Simulation summary

GdW2BeB5 [P63/mmc] by DFT (r2SCAN) (remark: the magnetic order is undecided) -> maximum atomic magnetic moment μ_max 6.97 μB, saturation magnetisation μ_0M_s 0.00 T, spin polarization ratio at the Fermi energy (absolute value) 0.0 %, energy change from FM to the most stable non-FM ordering -2 meV per magnetic atom
RbSmSe2 [R-3m], carriers: both by PBEsol, with HSE06's band energies -> conduction-band density-of-states mass from the HSE06 band structure 1.30 m_e, hole mobility along the highest-mobility axis (full matrix elements) 24 cm²/Vs, μp in the basal plane of a uniaxial (tetragonal, trigonal or hexagonal) crystal 24 cm²/Vs, hole mobility μh along the tetragonal, trigonal or hexagonal c axis 8 cm²/Vs, hole weighted mobility μw (mobility × DOS mass^(3/2)) 30 cm²/Vs, hole transport lifetime τtr 8 fs